Calculated properties

1. AsGa: TPSS unit cell volume 186.0 Å³, number of formula units Z 4, volume per atom 23.25 Å³
2. CdHgTe₅Zn₃ (Cm, no. 8): PET-OMat-S (machine-learned potential) unit cell volume 643.7 Å³, number of formula units Z 2
3. bcc V: DFT-r2SCAN unit cell volume 26.50 Å³, number of atoms in the cell 2
4. Cd₆Mg₂Se₅Te₃ (P3m1, no. 156): DFT-r2SCAN unit cell volume 490.2 Å³, number of formula units Z 1, volume per atom 30.64 Å³
5. FO₄Tm₃ (R-3m, no. 166): DFT-PBEsol unit cell volume (hexagonal axes, 48 atoms) 594.7 Å³
6. Cu₂GaO₄Sc (P-3m1, no. 164): DFT-PBE unit cell volume (Z = 1) 98.38 Å³
7. Cl₂CuRb (I4/mcm, no. 140): r2SCAN+rVV10 unit cell volume (Z = 4) 440.5 Å³, volume per atom 27.53 Å³
8. Ac₂ClNO (P3m1, no. 156): DFT-r2SCAN unit cell volume (5 atoms) 117.2 Å³
9. UFe2P2 (P4/nmm): DFT-PBEsol unit cell volume (Z = 2) 131.5 Å³
10. CaN₁₀Ta₄Ti₂ (Amm2, no. 38): DFT-r2SCAN unit cell volume (Z = 2) 410.7 Å³, volume per atom 12.08 Å³
11. AuBiCa₂ (P2₁/m, no. 11): DFT-r2SCAN unit cell volume 228.3 Å³, number of formula units Z 2
12. Ge₂N₄Si (I-42d, no. 122): PET-OMAD-S+D3(BJ) (machine-learned potential) unit cell volume 295.5 Å³, number of formula units Z 4